r2SCAN + SOC predicts that CsCuBr2Cl in I4/mmm has a VB spin splitting of 0.00 meV, a spin-splitting parameter α of the valence band of 0.00 eV Å, a CB spin splitting of 0.00 meV and a conduction band spin splitting parameter αc of 0.00 eV Å.
DFT (r2SCAN) gives Hf3FeC in Cmcm a Fe-site Vzz of -3.69 ×10²¹ V/m², an asymmetry parameter of the electric field gradient at Fe of 0.64, a C-site Vzz of -0.07 ×10²¹ V/m² and an asymmetry parameter of the electric field gradient at C of 0.58.
hybrid DFT (HSE06) predicts that BaCaTe2 in R3m has a theoretical band gap Eg of 2.3 eV.
DFT (r2SCAN) predicts that WC-type tantalum monoarsenide has a theoretical band gap Eg of 0.0 eV.